Compound	Space group	Case	Theory	Remark	Result
Ca$_{4}$IrO$_{6}$(10$\bar{1}$1)	R$\bar{3}$c	O termination above 2 Ca	r²SCAN	-	work function Φ 2.67 eV
CuBS2	I-42d	-	r²SCAN	-	electron DOS effective mass 0.47 m_0; N$_{c}$ at 300 K 8.1e+18 per cm³; energy distance from the lowest conduction band to the next 1.14 eV; hole effective mass 0.98 m_0; hole DOS mass m$_{dh}$ 0.96 m_0; effective density of states at the valence band edge at 300 K 2.4e+19 per cm³
LiHoSe$_{2}$	R$\bar{3}$m	-	HSE06	4f levels left out	calculated band gap 2.38 eV
Si(100)–Nb$_{5}$Si$_{3}$ interface, with O segregated at the interface	-	-	r²SCAN	-	interfacial energy γ 0.70 J/m^2
Mn$_{4}$AuAlC$_{2}$	P$\bar{6}$m2	-	r²SCAN	-	number of 3d electrons per manganese atom in filled states 5.6; manganese 3d band centre (filled states only, Fermi level at zero) -3.08 eV; number of 5d electrons per gold atom in filled states 9.7; gold 5d band centre (filled states only, Fermi level at zero) -4.91 eV; number of 3p electrons per aluminum atom in filled states 2.4; aluminum 3p band centre (filled states only, Fermi level at zero) -3.89 eV
cubic Ag(111) grown on trigonal MgO$_{2}$H$_{2}$(0001)	-	-	r²SCAN+rVV10	-	shortest interatomic distance across the interface 2.38 Å; interface dipole 0.921 eV
MgZnSe2	Pmn21	Se vacancy, site 2a at 0 0.38 0.26	DD-RSH-CAM	-	ε(+2/0) − E$_{v}$ 2.21 eV; E$_{c}$ − ε(+2/0) 1.56 eV; ε(0/-1) − E$_{v}$ 3.40 eV; E$_{c}$ − ε(0/-1) 0.38 eV; ε(-1/-2) − E$_{v}$ 3.47 eV; E$_{c}$ − ε(-1/-2) 0.31 eV
SrGa$_{2}$SnO$_{6}$	R$\bar{3}$	T/K = 600	r²SCAN	-	cubic force at classical thermal amplitudes (% of harmonic) 20; Γ$_{4ph}$ as a percentage of Γ$_{total}$ for heat-carrying phonons 9; percentage contribution of tunneling to thermal conductivity 15
Ba$_{4}$LaTi$_{5}$O$_{15}$	C2/m	-	HSE06	-	maximum absolute local magnetic moment on Ti (atomic-sphere integration) 0.16 μB
Ba3CoScO6	R-3c	-	r²SCAN+U	-	rms vibrational amplitude of oxygen in the c direction at 298 K 0.076 Å; rms vibrational amplitude of oxygen in a direction perpendicular to c at 298 K 0.083 Å
VAu$_{3}$	Pm$\bar{3}$m	all spins aligned parallel	WC	-	calculated band gap 0.00 eV
CaMg3In4	P4/mmm	-	r²SCAN	-	calcium electric field gradient (V$_{zz}$) -0.23 ×10²¹ V/m²; EFG asymmetry parameter η at the Ca site 0.00; Ca quadrupolar coupling constant C$_{Q}$ (absolute value) 0.228 MHz; highest ν$_{NQR}$(Ca) 0.049 MHz; indium electric field gradient (V$_{zz}$) 2.29 ×10²¹ V/m²; EFG asymmetry parameter η at the In site 0.54
rhombohedral antimony telluride	-	sheared by +2.4% between the [11$\bar{2}$0] and [0001] axes	BEEF-vdW	-	frequency of the lowest Γ-point optical mode (negative values denote imaginary frequencies) 41.91 cm^-1
TaMoAu	Cmmm	-	r²SCAN	-	ΔH$_{f}$ -0.05 eV per atom
Bi$_{2}$NiGaO$_{6}$	R3	T/K = 300	r²SCAN+U	-	frequency at 50% cumulative lattice thermal conductivity for 100 nm grains 54 cm^-1; frequency at 90% cumulative lattice thermal conductivity for 100 nm grains 189 cm^-1
NdBrCl$_{2}$	P2$_{1}$/m	-	r²SCAN+rVV10	4f levels left out	calculated smallest direct gap 4.26 eV
Ba3NiNb2O9	P-3m1	-	r²SCAN+U	-	specific heat c at T = 300 K 0.388 J g⁻¹ K⁻¹
Ti$_{2}$Rh	I4/mmm	-	r²SCAN	-	mean Rh Bader volume 21.0 Å^3
HfNi$_{5}$P$_{2}$	Immm	-	r²SCAN	-	Hf 5d PDOS at E$_{F}$ (states/eV/Hf atom) 0.60; Ni 3d PDOS at E$_{F}$ (states/eV/Ni atom) 0.79; P 3p PDOS at E$_{F}$ (states/eV/P atom) 0.35
Pb0.867Zn0.133Se	Fm-3m	random alloy	HSE06	-	calculated band gap 1.19 eV
ordered Ba$_{0.4}$Sr$_{0.4}$Ca$_{0.2}$O	Cm	-	SevenNet-l3i5 (machine-learned potential)	-	ΔH$_{f}$ -2.62 eV per atom
magnesium boron nitride	P4/mmm	B 1s photoelectron line	HSE06	-	binding energy below the valence band edge 189.74 eV
ZrNiPd$_{2}$	P4/mmm	-	r²SCAN	-	resistivity–mean free path product along the worst axis 44.8 ×10⁻¹⁶ Ω m²
Nd$_{2}$Pd$_{2}$O$_{7}$	Fd$\bar{3}$m	-	HSE06	4f levels left out	calculated smallest direct gap 2.68 eV
C$_{8}$H$_{11}$N$_{5}$	P$\bar{1}$	-	r²SCAN+rVV10 shifted to the HSE06 gap	-	n(0) 1.74; ε$_{∞}$ 3.03; refractive index at 589 nm 1.77; long-wavelength Δn 0.405; Δn at 589 nm 0.442; Abbe number V$_{d}$ 31
MnF3	R-3	-	r²SCAN+U	-	magnetic moment 1.00 Bohr magnetons per atom
MnIr5	C2/m	double counting: fixed, bands: r2scan, kelvin: 600	r²SCAN+DMFT at 600 K with a fixed double counting, paramagnetic	-	DMFT-calculated electronic gap of the paramagnet 0.0 eV; maximum persistent local magnetic moment along one axis in the paramagnetic state (DMFT) 1.73 μB; largest equal-time local moment ⟨m_z²⟩^(1/2) from dynamical mean-field theory (DMFT) 2.61 μB
Bi2CdCoO6	P1	-	r²SCAN+U	-	formation energy relative to the convex hull 65 meV/atom; theoretical density 8.32 g/cc; formation enthalpy with spin-orbit coupling -1.127 eV per atom
L12 YIn$_{3}$(110)	-	half a layer of In termination above YIn	r²SCAN	-	surface relaxation Δz of the outer In atoms (relative to the slab center, outward positive) -0.14 Å
Ca$_{5}$Sb$_{2}$Te$_{2}$	Cmce	-	HSE06	-	magnetic moment 0.00 Bohr magnetons per atom
BaCaSc2F10	I4/mmm	-	r²SCAN	-	elastic stiffness C11 179 GPa; elastic stiffness C12 65.6 GPa; elastic stiffness C13 77.4 GPa; elastic stiffness C33 164 GPa; elastic stiffness C44 36.0 GPa; elastic stiffness C66 45.5 GPa
Nb$_{2}$B(332)	I4/mcm	-	r²SCAN	-	E$_{surf}$ 3.01 J/m^2